trigonal LiPuVF6 (P-31c, No. 163)
functional: r2SCAN+U
depth of the other spin channel's band edge below the valence band maximum: 5.34 eV
CBM offset between the two spin channels: 1.61 eV

In3SbP2As2 (Amm2)
functional: DFT (PBEsol)
E_f: 0.0 eV/atom

In7AlSb8 (F-43m)
functional: DFT (r2SCAN)
total magnetic moment per atom: 0.0 Bohr magnetons per atom

amorphous SrTiO3 on GaN
functional: dielectric-dependent PBE0
remark: a learned potential made the glass
calculated insulator bandgap Eg: 5.746 eV